r2SCAN+D4 run on AsTe₂ (P3̄m1) finished: conventional cell volume (3 atoms) = 87.09 Å³
r2SCAN run on Hf2Zn (I4/mmm) finished: volume of the conventional unit cell (6 atoms) = 117.2 Å³
r2SCAN run on Zr₅O₃ (Imm2) finished: unit cell volume = 244.3 Å³, number of formula units Z = 2
r2SCAN run on V₂AgAsO₈ (P3̄m1) finished: cell volume = 161.6 Å³, number of atoms in the cell = 12, volume per atom = 13.47 Å³